Y4CoNi3Sb4 [P-43m] (double counting: fixed, kelvin: 600) was studied in PBEsol+DMFT at 600 K with a fixed double counting, paramagnetic, where its DMFT-calculated electronic gap of the paramagnet equals 0.0 eV, its correlation-induced mass enhancement calculated with DMFT equals 1.5, its DMFT Sommerfeld coefficient per mole of formula units equals 30.1 mJ/(mol K²), its maximum persistent local magnetic moment along one axis in the paramagnetic state (DMFT) equals 0.6 Bohr magnetons and its largest unscreened (instantaneous) local moment along one axis within DMFT equals 1.40 Bohr magnetons.